Computed values

Pb₂SiC (space group Cm, No. 8) by DFT (r2SCAN) → unit cell volume 378.9 Å³, number of atoms in the cell 16
CsCl-type TiCo by MEAM (force field) → unit-cell volume (Z = 1) 24.93 Å³
MgCu₄Ga (space group F4̄3m, No. 216) by DFT (r2SCAN) → unit cell volume 321.6 Å³, number of atoms in the cell 24, volume per atom 13.40 Å³
CaNi4GeP2 (space group P4/mmm) by r²SCAN+rVV10 → cell volume V (Z = 1) 108.9 Å³, volume per atom 13.61 Å³
SiC (space group Amm2) by DFT-PBEsol → cell volume V 173.8 Å³, number of atoms in the cell 16
Eu₂Co₂GeC (space group Immm, No. 71) by DFT (r2SCAN) → unit-cell volume (Z = 2) 220.1 Å³
rock-salt hafnium(III) nitride (space group Fm3̄m, No. 225) by DFT (r2SCAN) → cell volume (Z = 4) 92.67 Å³
PdCu₄Ag (space group F4̄3m, No. 216) by DFT-PBEsol → volume of the unit cell (24 atoms) 311.0 Å³
Zn₃MnSe₄ (space group P4̄3m, No. 215) by r²SCAN+rVV10 → unit-cell volume 184.5 Å³, number of atoms in the cell 8
Rh2CuAl9 (space group P-3m1) by DFT-PBEsol → conventional cell volume (Z = 1) 173.0 Å³, volume per atom 14.41 Å³
SrPdAuSiGe (space group C2) by DFT (LDA) → volume of the conventional unit cell (Z = 2) 189.7 Å³
Na₄PuO₅ (space group I4/m, No. 87) by r²SCAN+U → unit-cell volume (Z = 2) 256.6 Å³